[HSE06] Al2Te3 in Cc: unit cell volume (Z = 4) = 648.4 Å³
[PBE] Cs4BeAs2 in R-3m: unit cell volume (hexagonal axes, Z = 3) = 932.6 Å³, volume per atom = 44.41 Å³
[r²SCAN] ZrVSi in P4/nmm: unit cell volume (Z = 2) = 97.87 Å³
[PBEsol] rock-salt HfN: unit cell volume (Z = 4) = 90.93 Å³